* Dy₂S₂Te [Pnma, no. 62]: DFT (r2SCAN) conventional cell volume (20 atoms) 483.2 Å³, volume per atom 24.16 Å³
* Sc6Sn2C [P-3m1]: DFT (r2SCAN) unit cell volume 186.1 Å³, number of formula units Z 1, volume per atom 20.67 Å³